{"compound": "Ba₂Mg₅Zn₃", "space_group": "Ibam", "method": "DFT-r2SCAN", "atomic volume [A^3/atom]": 27.6}
{"compound": "Zr₂ScRh₃", "space_group": "Immm", "method": "DFT-r2SCAN", "theoretical density [g/cc]": 8.422, "avg. NN distance r_NN [Å]": 2.704, "cell length a [Å]": 3.250, "b-axis length [Å]": 4.389, "c-axis length [Å]": 14.82, "⟨d⟩ from the Sc site to its 8 NNs [Å]": 2.717}
{"compound": "Ag₃Mn(NO₃)F₆", "space_group": "P1", "system": "start: HSE06", "method": "derived from spin-polarised G0W0 from HSE06", "G0W0 correction to the HSE06 band gap [eV]": 1.95}
{"compound": "FrZnAmSe₃", "space_group": "Cmcm", "method": "r2SCAN+rVV10", "magnetization M [μ_B/atom]": 1.00}
{"compound": "NbNi₃Al₂", "space_group": "P4/mmm", "method": "DFT-r2SCAN", "atomic volume [A^3/atom]": 12.5}
{"compound": "Pd₄Cu₅", "space_group": "I4/mmm", "method": "DFT-r2SCAN", "absorptive part of the interband relative permittivity at 0.5 eV": 45, "absorptive part of the interband relative permittivity at 0.75 eV": 31, "absorptive part of the interband relative permittivity at 1 eV": 29, "absorptive part of the interband relative permittivity at 1.25 eV": 25, "absorptive part of the interband relative permittivity at 1.5 eV": 23, "absorptive part of the interband relative permittivity at 2 eV": 15}
{"compound": "PtSeS", "space_group": "C2/m", "system": "at 300 kelvin", "method": "r2SCAN+rVV10", "median speed of heat-carrying phonons along the highest-κ direction [km s⁻¹]": 2.2, "median phonon lifetime (heat-carrying modes, κ_max direction) [ps]": 59}
{"compound": "CuZnSnO4", "space_group": "Imma", "method": "r2SCAN+U", "enthalpy of formation [eV per atom]": -1.54}
{"compound": "Sc₈As₃PSe₄", "space_group": "R3̄m", "method": "DFT-r2SCAN", "3d-projected electron count per Sc site in the occupied bands": 1.9, "occupied Sc 3d band centre relative to E_F [eV]": -3.27, "4s-projected electron count per As site in the occupied bands": 1.6, "occupied As 4s band centre relative to E_F [eV]": -11.68, "4p-projected electron count per As site in the occupied bands": 4.1, "occupied As 4p band centre relative to E_F [eV]": -3.50}
{"compound": "Er₅Au₂Bi", "space_group": "I4/mcm", "system": "(110) surface, terminated by half a layer of Er over Er₂Bi₂", "method": "DFT-r2SCAN", "WF [eV]": 3.24}
{"compound": "Ca₂Co₅Si₄", "space_group": "Fmmm", "method": "DFT-r2SCAN", "relative change in magnetic moment per unit volumetric strain, (dM/M)/(dV/V)": 2.52, "bulk modulus (K) [GPa]": 116}
{"compound": "Ca₂MgWN₄", "space_group": "Pmn2₁", "method": "DFT-r2SCAN", "d_NN(W–N) [Å]": 1.84, "d_NN(Mg–N) [Å]": 2.04, "d_NN(Ca–N) [Å]": 2.28}